{"formula": "CsVF4(10-1) surface", "sg": "P2/c", "case": "outermost layer a half-occupied layer of Cs2F2, subsurface 3 F, from the bulk band edges", "xc": "r2SCAN+U", "E_vac − E_CBM [eV]": 2.35}
{"formula": "cupric chloride (CuCl2)", "case": "nanosheet, +1.2% uniaxial strain in its plane, at right angles to a shortest lattice vector", "xc": "HSE03", "remark": "doubtful: this k-mesh is coarse for a metal", "E_vac − E_CBM [eV]": 5.59}
{"formula": "KCdZn2(BO3)2F(0001) surface", "sg": "P-31c", "case": "outermost layer Zn, subsurface BO3, from the bulk band edges", "xc": "HSE06", "E_vac − E_CBM [eV]": 2.38}
{"formula": "Sr2MnGe2O7", "sg": "P-421m", "case": "(110) surface, ending in GeO over 2 O, from the bulk band edges", "xc": "r2SCAN+U", "E_vac − E_CBM [eV]": 2.52}
{"formula": "HgZn3Se4(100) surface", "sg": "Pmn21", "case": "outermost layer HgZnSe2, subsurface Se, from the bulk band edges", "xc": "r2SCAN+rVV10", "E_vac − E_CBM [eV]": 4.58}
{"formula": "Ba3Al2Se6", "sg": "C2/c", "case": "(001) surface, ending in Ba over Se, from the bulk band edges", "xc": "r2SCAN+rVV10", "E_vac − E_CBM [eV]": 2.17}
{"formula": "α-CsHF2", "sg": "I4/mcm", "case": "(112) surface, ending in F over Cs2H2F2, from the bulk band edges", "xc": "HSE06", "E_vac − E_CBM [eV]": -0.15}
{"formula": "NaZn(SO4)F", "sg": "C2/c", "case": "(110) surface, ending in O over NaSO, from the bulk band edges", "xc": "HSE06", "E_vac − E_CBM [eV]": 2.47}
{"formula": "Rb2ZnH4", "sg": "Pnma", "case": "(100) surface, ending in Rb over H, from the bulk band edges", "xc": "r2SCAN", "E_vac − E_CBM [eV]": -0.15}
{"formula": "PbBiO(AsO4)", "sg": "C2/m", "case": "(11-1) face, outermost layer Pb, subsurface O, from the bulk band edges", "xc": "HSE06", "E_vac − E_CBM [eV]": 2.62}
{"formula": "magnesium selenate (MgSeO4)", "sg": "I-4", "case": "(100) face, 8.1 Å film", "xc": "vdW-DF3-opt1", "E_vac − E_CBM [eV]": 5.02}
{"formula": "Cr(BF4)2(10-1) surface", "sg": "C2/c", "case": "outermost layer F, subsurface F and B, from the bulk band edges", "xc": "r2SCAN+U", "E_vac − E_CBM [eV]": 4.90}